DFT results

| Crystal | Symmetry | Method | Conventional cell volume (20 atoms) [Å³] |
|---|---|---|---|
| Mo3 Nb1 V6 | P2<sub>1</sub>/m, No. 11 | r2SCAN meta-GGA | 288.6 |